## triclinic MoCo3SiGe3 (space group P1)
PET-OMat-S (machine-learned potential) results
unit-cell volume: 105.8 Å³
number of atoms in the cell: 8
volume per atom: 13.22 Å³

## orthorhombic Ti4VCN4 (space group Immm)
GFN1-xTB (tight binding) results
conventional cell volume (Z = 2): 174.8 Å³

## simple cubic BaBiO3
DFT-r2SCAN results
unit-cell volume (5 atoms): 83.70 Å³
volume per atom: 16.74 Å³

## orthorhombic BaEr3O4N (space group Cmc21)
DFT-PBE results
unit cell volume (36 atoms): 555.5 Å³
volume per atom: 15.43 Å³

## orthorhombic PdF2 (space group Pbca)
DFT-r2SCAN results
cell volume (Z = 4): 167.3 Å³

## orthorhombic La6In2SnGe (space group F222)
DFT-PBEsol results
cell volume V (40 atoms): 1189 Å³

## orthorhombic MnFeCo2Ni (space group Fmm2)
SevenNet-0 (machine-learned potential) results
remark: doubtful: it relaxed to a cell whose proportions differ from the given one's by over 8%
unit cell volume (20 atoms): 215.6 Å³
volume per atom: 10.78 Å³

## rhombohedral Ag2TcBr6 (space group R-3)
rVV10 results
unit cell volume (hexagonal axes): 722.5 Å³
number of formula units Z: 3